Fe2Rh5Cu (I4/mmm); r2SCAN; energy above the convex hull 75 meV/atom; cohesive energy 5.12 eV per atom; DOS(E_F) 0.65 per eV per atom; unrenormalised electronic heat capacity coefficient 12.24 mJ/(mol K²); calculated density 10.75 g cm⁻³
LaAlO3 (Cmcm); r2SCAN; vibrational entropy S_vib at T = 50 K 6.0 J/(mol K); vibrational entropy S_vib at T = 100 K 24.5 J/(mol K); vibrational entropy S_vib at T = 200 K 63.5 J/(mol K); vibrational entropy S_vib at T = 298 K 96.5 J/(mol K); vibrational entropy S_vib at T = 600 K 169.5 J/(mol K); vibrational entropy S_vib at T = 1000 K 229.5 J/(mol K)